Simulation summary

Within r2SCAN meta-GGA, MgMn(CN2)2 (space group R-3m) is found to have a calculated E_gap of 2.60 eV.

CoCuS2 (space group #194) was studied in DFT-LDA (remark: doubtful: the gap is so narrow that the bands may be crossed or inverted), where its calculated E_gap equals 0.10 eV.

Within HSE06 hybrid DFT, LiGe2As3O12 (space group #167) is found to have a calculated E_gap of 4.34 eV.

C18H8Se4 (space group #14) was studied in DSH, where its calculated E_gap equals 3.39 eV.

Within HSE06 hybrid DFT, MoNaRb2Cl6 (space group #225) is found to have a calculated E_gap of 3.55 eV.

Ga3ZnKP4 (space group #156) was studied in r2SCAN meta-GGA, where its calculated E_gap equals 0.10 eV.

Within GFN1-xTB (tight binding), MoZrSe4 (space group #187) (remark: doubtful: it relaxed to a cell whose proportions differ from the given one's by over 8%) is found to have a calculated E_gap of 0.10 eV.

Within HSE06 hybrid DFT, C13H22O2 (space group #9) is found to have a calculated E_gap of 4.96 eV.